Calculations on Ti2WPdSi4 (Pm) with PBEsol yield a cell volume V (8 atoms) of 115.0 Å³.
With r2SCAN+D3(BJ), we obtain for Bi2STeCl2 (P3m1, #156) a cell volume V (6 atoms) of 183.3 Å³.